Simulation summary

Task: estimate the SevenNet-l3i5 (machine-learned potential) result for tetragonal Ta2W2Mo [I4mm].
Answer: Hill-averaged shear modulus GH 62.10 GPa, polycrystalline Young's modulus (Hill) 172.5 GPa, elastic constant C11 333.4 GPa, elastic constant C12 223.6 GPa, elastic constant C13 221.1 GPa and elastic constant C33 335.9 GPa

Q: What does r2SCAN and r2SCAN+rVV10 give for HfZrS6 [Pm]?
A: The static εr is 10.1.